Computed values

Within LDA, Cu$_2$Ga$_2$STe$_3$ [#1] (ordered, space group P1, 50% unlike pairs) (remark: doubtful: it includes the strain energy of another functional's geometry) is found to have an energy relative to the C2 ordering of 0.154 meV atom⁻¹.